Calculated properties

ScTe$_2$ (Immm, no. 71) by r2SCAN+U+rVV10 -> volume per atom 27.0 A^3/atom
Li3Mg2USe6 (C2/m, No. 12) by r²SCAN -> volume per atom 21.3 A^3/atom
CuV6O15 (P-1) by r²SCAN -> volume per atom 11.8 A^3/atom
NaPbSmO4 (P4122) by HSE06 -> volume per atom 16.1 A^3/atom
SrAg$_2$SiSSe$_3$ (P1, no. 1) by AM05 -> volume per atom 24.0 A^3/atom